First-principles data

[r2SCAN meta-GGA] Ba₆Sr₂Pt (space group No. 225): energy above hull (E_hull) = 9 meV per atom, cohesive energy = 2.65 eV/atom, density of states at the Fermi energy = 0.84 per eV per atom, unenhanced Sommerfeld coefficient γ = 17.73 mJ/(mol K²), volumetric mass density = 3.77 g/cm³, E_form (SOC) = -0.249 eV/atom
[r2SCAN meta-GGA] Hf3Ga3Al (space group Cmcm): energy above hull (E_hull) = 22 meV per atom, cohesive energy = 5.01 eV/atom, density of states at the Fermi energy = 0.45 per eV per atom, unenhanced Sommerfeld coefficient γ = 7.42 mJ/(mol K²), volumetric mass density = 10.21 g/cm³, E_form (SOC) = -0.556 eV/atom
[r2SCAN meta-GGA] HgNi₂S₃ (space group No. 164): energy above hull (E_hull) = 0.0 meV per atom, cohesive energy = 3.51 eV/atom, density of states at the Fermi energy = 0.18 per eV per atom, unenhanced Sommerfeld coefficient γ = 2.52 mJ/(mol K²), volumetric mass density = 6.76 g/cm³, E_form (SOC) = -0.402 eV/atom
[r2SCAN+rVV10] SrLa₂As₃ (space group No. 164): energy above hull (E_hull) = 103 meV per atom, cohesive energy = 4.82 eV/atom, density of states at the Fermi energy = 0.84 per eV per atom, unenhanced Sommerfeld coefficient γ = 11.94 mJ/(mol K²), volumetric mass density = 5.43 g/cm³